DFT results

Formula & Space group & Functional & Unit cell volume [Å³] & Number of formula units Z \\
\hline
MgZnV$_{2}$O$_{6}$ & Amm2, #38 & CHGNet 0.3.0 (machine-learned potential) & 291.8 & 2 \\